DFT results

Ba2TmAg5S6 (C2/m) | DFT-r2SCAN | distance to the next valence band: 0.33 eV
(NH4)4P4S8·2H2O (Pbam) | r2SCAN+rVV10 | distance to the next valence band: 0.00 eV
tetragonal AgHg$_{2}$BSe$_{4}$ (I$\bar{4}$) | r2SCAN+rVV10 | distance to the next valence band: 0.00 eV
rhombohedral LaMg$_{3}$As$_{3}$ (R$\bar{3}$) | r2SCAN+rVV10 | distance to the next valence band: 0.13 eV
monoclinic Cs$_{3}$Tb$_{2}$YTe$_{6}$ (C2/m) | r2SCAN+rVV10 | distance to the next valence band: 0.00 eV
β-CsSnI$_{3}$ | r2SCAN+rVV10 | distance to the next valence band: 1.40 eV
tetragonal K$_{2}$BaPa$_{2}$O$_{7}$ (I4/mmm) | DFT-r2SCAN | distance to the next valence band: 0.11 eV
C4H8N16O2 (P-1) | r2SCAN+rVV10 | distance to the next valence band: 0.01 eV
trigonal Nb$_{3}$TeBr$_{4}$Cl$_{3}$ (P3m1) | r2SCAN+rVV10 | distance to the next valence band: 0.00 eV
triclinic C$_{20}$H$_{24}$N$_{4}$O$_{6}$ (P$\bar{1}$) | r2SCAN+rVV10 | distance to the next valence band: 0.00 eV
triclinic C$_{6}$H$_{6}$N$_{4}$O$_{2}$ (P$\bar{1}$) | r2SCAN+rVV10 | distance to the next valence band: 0.10 eV
SbSiTe3 (R-3) | r2SCAN+rVV10 | distance to the next valence band: 0.94 eV
rhombohedral La6US12 (R-3, #148) | r2SCAN+rVV10 | distance to the next valence band: 0.01 eV
triclinic C$_{12}$H$_{12}$F$_{3}$NO$_{3}$S (P1) | r2SCAN+rVV10 | distance to the next valence band: 0.11 eV
monoclinic Sr$_{2}$BiSbO$_{6}$ (P2$_{1}$/c) | DFT-r2SCAN | distance to the next valence band: 0.00 eV
monoclinic CaYbI$_{4}$ (P2/m) | r2SCAN+rVV10 | distance to the next valence band: 0.00 eV
monoclinic CsAlPo$_{2}$ (C2/c) | r2SCAN+rVV10 | distance to the next valence band: 0.17 eV
monoclinic Bi$_{3}$InSn$_{2}$Se$_{8}$ (C2/m) | r2SCAN+rVV10 | distance to the next valence band: 0.18 eV
monoclinic Zn$_{2}$Ge$_{2}$AsP$_{3}$ (C2) | DFT-r2SCAN | distance to the next valence band: 0.01 eV
orthorhombic Y$_{2}$InCl$_{7}$ (Pnma) | r2SCAN+rVV10 | distance to the next valence band: 0.00 eV
monoclinic SrCuTaS$_{4}$ (P2$_{1}$/m) | r2SCAN+rVV10 | distance to the next valence band: 0.05 eV
zinc-blende ZnS (F-43m) | DFT-r2SCAN | distance to the next valence band: 0.00 eV
monoclinic Tl$_{5}$BiS$_{4}$ (C2/m) | r2SCAN+rVV10 | distance to the next valence band: 0.34 eV
hexagonal YScCS (P6$_{3}$mc) | DFT-r2SCAN | distance to the next valence band: 0.00 eV